Sr3Mg8Sc(PO4)8 [P3], (02-21) surface by r²SCAN -> E_surf 0.60 J m-2
lithium iridium oxide (Li4IrO5) [I4/m], (110) surface, 9.4 Å thick film by r2SCAN-L (remark: doubtful: it includes the strain energy of another functional's geometry) -> E_surf 0.60 J m-2
Ba-Pt-Be compound BaPt2Be2 [I4/mmm], (103) surface by r²SCAN -> E_surf 1.03 J m-2
Ba2NiTe3O12 (11-23) [R-3m] by r2SCAN+U (remark: may be polar) -> E_surf 0.92 J m-2
Na2MgTe2 [Ibam], (211) surface by r2SCAN+rVV10 -> E_surf 0.38 J m-2
Ba-Pd compound BaPd [Cmcm], (001) surface, BaPd termination above BaPd by r²SCAN -> E_surf 0.61 J m-2
Y3CuSiS7 (10-11) [P6_3] by r²SCAN -> E_surf 0.72 J m-2
rhenium iridium silicide (ReIrSi2) [P2_1], (010) surface by r²SCAN -> E_surf 1.96 J m-2
Sr4Cu3Mn2O4S4 (010) [Ibam], half a layer of Cu2O2 termination above Sr2MnS2, CuO2, Sr2MnS2, Cu2O2 and Sr2MnS2 by r²SCAN -> E_surf 0.90 J m-2
Ag16InGa7B8Se32 (103) [I-4] by r²SCAN (remark: may be polar) -> E_surf 0.53 J m-2
rubidium lithium zinc oxide (RbLiZnO2) [I-4m2], (001) surface by r2SCAN+rVV10 (remark: may be polar) -> E_surf 1.67 J m-2
(SF6)(F2) [P-1], (10-1) surface by r2SCAN+rVV10 -> E_surf 0.10 J m-2
delta′-Ti2N [I41/amd], (101) surface, 14.9 Å film by r2SCAN+rVV10 (remark: doubtful: it includes the strain energy of another functional's geometry) -> E_surf 2.86 J m-2
iron tungsten nitride (FeWN2) [P6_3/mmc], (10-13) surface by r²SCAN -> E_surf 2.43 J m-2
calcium aluminum fluoride (Ca2AlF8) [C2/m], (100) surface, 8.8 Å thick film by PET-MAD-S 1.6 (machine-learned potential) -> E_surf 0.73 J m-2
Fe2Al2Ge [I4/mmm], (107) surface by r²SCAN -> E_surf 1.42 J m-2
La-Al compound LaAl12 [I4/mmm], (321) surface by r²SCAN -> E_surf 0.96 J m-2
Zr-Ni-Pd compound ZrNi4Pd [F-43m], (331) surface by r²SCAN -> E_surf 2.44 J m-2
LiHf2Ti4C3S6 (001) [C2/m] by r²SCAN -> E_surf 0.22 J m-2
quadruple perovskite BiMn7O12 (321) [C2/m] by r²SCAN -> E_surf 1.14 J m-2
KAsF6 (potassium hexafluoroarsenate(V)) [R-3], (11-20) surface, F termination above F and F by r²SCAN -> E_surf 0.12 J m-2
Li2NiPt3 [P-62m], (10-10) surface by r²SCAN -> E_surf 1.57 J m-2
Li-Ag-Al compound Li4Ag11Al [I4/mmm], (110) surface by r²SCAN -> E_surf 0.98 J m-2
silver bismuth platinum sulfide (AgBiPtS2) [Cmc2_1], (111) surface by r²SCAN -> E_surf 0.42 J m-2